First-principles data

Q: What does PET-OMAD, anharmonic (SCPH), at 300 K, on a structure that the potential relaxed and DFT didn't give for Ca2YSe3 in P-3m1 (temperature: 300)?
A: The volume at 300 K by SCPH in a learned potential is 24.57 Å³ per atom and the vibrational entropy at 300 K by SCPH in a learned potential is 211.8 J/(mol K).

Task: estimate the PET-MAD, anharmonic (SCPH), at 300 K, on a structure that the potential relaxed and DFT didn't result for indium(III) iodide (InI3) in P-3, no. 147 (temperature: 300).
Answer: volume at 300 K by SCPH in a learned potential 40.53 Å³ per atom and vibrational entropy at 300 K by SCPH in a learned potential 207.2 J/(mol K)
In experiments on InI3 (monoclinic, P21/c), the standard entropy is 209 J/(mol K).

Q: What does PET-OMAD, anharmonic (SCPH), at 300 K, on a structure that the potential relaxed and DFT didn't give for Y4Ta12O35S in Cm (temperature: 300)?
A: The volume at 300 K by SCPH in a learned potential is 12.54 Å³ per atom and the vibrational entropy at 300 K by SCPH in a learned potential is 1035 J/(mol K).